Calculations on the (010) surface of EuMoO4F (P21/c) (ending in O over O, from the bulk band edges) with HSE06 yield a CBM depth below vacuum of 6.30 eV.
Calculations on the (11-1) surface of Ba(SCN)2 (C2/c) (ending in S over C, from the bulk band edges) with HSE06 yield a CBM depth below vacuum of 2.00 eV.
With r2SCAN+rVV10, we obtain for VO₅P (001) (#85) (top layer O, then V, from the bulk band edges) a CBM depth below vacuum of 6.56 eV.
With r2SCAN+rVV10, we obtain for SnSr₄Se₅ (100) (#79) (top layer SnSe, then SrSe, from the bulk band edges) a CBM depth below vacuum of 2.63 eV.
With LDA, we obtain for an ultrathin sheet of GeAsSe (#12) (2-layer stack) a CBM depth below vacuum of 4.27 eV.
Calculations on Ba₂CdB₂O₆ (112̄) (#12) (top layer O, then O and Ba, from the bulk band edges) with HSE06 yield a CBM depth below vacuum of 0.81 eV.
Calculations on an ultrathin sheet of Pt₂Hf₂S₃Se₅ with WC (remark: doubtful) yield a CBM depth below vacuum of 4.95 eV.
With HSE06, we obtain for the (10-1) surface of alpha-SnF2 (C2/c) (ending in F over F, from the bulk band edges) a CBM depth below vacuum of 1.89 eV.
Calculations on C₁₂H₈Cl₂CoN₄S₂ (001) (#2) (top layer Cl, then Cl, H and C, from the bulk band edges) with HSE06 yield a CBM depth below vacuum of 2.40 eV.
Calculations on PtNa₂Se₂ (010) (#36) (top layer Se, then Na, from the bulk band edges) with r2SCAN yield a CBM depth below vacuum of 3.67 eV.
With PBEsol, we obtain for Al₂Ga₃P₃Sb₂ (100) (#44) (t_film = 6.1 Å) a CBM depth below vacuum of 4.99 eV.
Calculations on the (110) surface of popovite (Cu₅O₁₀As₂) (top layer CuO, then O, from the bulk band edges) with HSE06 yield a CBM depth below vacuum of 4.45 eV.
With r2SCAN, we obtain for the (10-2) surface of K2Na2IrO4 (P21/c) (ending in K over Na, from the bulk band edges) a CBM depth below vacuum of 0.82 eV.
With HSEsol+SOC, we obtain for PtSrO₃ (112̄0) (#148) (t_film = 11.1 Å) a CBM depth below vacuum of 3.44 eV.
Calculations on the (100) surface of β-TeO2 (Pbca) (ending in Te over O, from the bulk band edges) with r2SCAN+rVV10 yield a CBM depth below vacuum of 2.69 eV.
With HSE06, we obtain for PbTe₂ (111) (#205) (top layer half a layer of Pb, then Te, from the bulk band edges) a CBM depth below vacuum of 3.00 eV.